Simulation summary

| formula | symmetry | case | theory | result |
|---|---|---|---|---|
| SrLaMg4Pt2 | Amm2 | - | r2SCAN | nearest neighbours (Mg–Pt) 2.75 Å; nearest neighbours (Sr–Pt) 3.05 Å; nearest neighbours (La–Pt) 3.11 Å |
| Y2SeS2 | Immm | - | r²SCAN+rVV10 | vibrational free energy (50 K) 33 meV/atom; vibrational free energy (100 K) 29 meV/atom; vibrational free energy (200 K) 11 meV/atom; vibrational free energy (298 K) -18 meV/atom; vibrational free energy (600 K) -150 meV/atom; vibrational free energy (1000 K) -383 meV/atom |
| Ni2PtAl3 | P4/mmm | - | r2SCAN | states at the Fermi level per eV per atom of its element (Ni 3d) 0.40; states at the Fermi level per eV per atom of its element (Pt 5d) 0.35; states at the Fermi level per eV per atom of its element (Al 3p) 0.22 |
| SnHPO4 (tin(II) hydrogen phosphate) | P2_1/c | S at the O position, site 4e at 0.49 0.08 0.77 | HSE06 | transition level above valence band (+2/0) 1.19 eV; transition level below conduction band (+2/0) 3.26 eV |
| NaMg2(SO3)2(OH)·H2O | P-1 | - | r²SCAN+rVV10 | elastic constant (C44) 20.4 GPa; elastic constant (C55) 29.3 GPa; elastic constant (C66) 30.8 GPa; elastic constant (C14) -10.6 GPa; elastic constant (C15) 5.1 GPa; elastic constant (C16) 8.8 GPa |
| Lu2O2(O2) | C2/m | O vacancy, site 4i at 0.4 0 0.55, in equilibrium with the phases into which the crystal would decompose | r²SCAN with HSE06 band edges | formation energy with Fermi level at valence band top (charge 0) 0.78 eV; formation energy with Fermi level at valence band top (charge -1) 3.55 eV; formation energy with Fermi level at valence band top (charge -2) 6.63 eV; formation energy with Fermi level at valence band top (charge -3) 9.98 eV; formation energy with Fermi level at valence band top (charge -4) 13.65 eV |
| Mn2TaSe6 | C2/m | - | r²SCAN+rVV10 | magnetisation 0.40 T; spin polarisation at Fermi level 73 % |
| Ba3ZnO4 | R-3c | electron carriers | HSE06 + spin-orbit coupling | Seebeck coefficient at 600 K (doping 1e+18 per cm³) -632 μV/K; Seebeck coefficient at 600 K (doping 1e+19 per cm³) -434 μV/K; Seebeck coefficient at 600 K (doping 1e+20 per cm³) -239 μV/K; Seebeck coefficient at 600 K (doping 1e+21 per cm³) -74 μV/K |
| NiPt3 | Imm2 | - | r2SCAN | elastic constant (C11) 412 GPa; elastic constant (C12) 160 GPa; elastic constant (C13) 164 GPa; elastic constant (C22) 341 GPa; elastic constant (C23) 170 GPa; elastic constant (C33) 395 GPa |
| Cs2CdCr4O14·2H2O | P-1 | - | r2SCAN | bulk modulus 23 GPa |
| Ti3Rh2Pt | P4/mmm | - | HSE06 | calculated band gap 0.00 eV |
| Y2V2Co15 | R-3m | - | r2SCAN | mean Bader basin volume (Y) 14.1 Å³; mean Bader basin volume (V) 10.3 Å³; mean Bader basin volume (Co) 12.9 Å³ |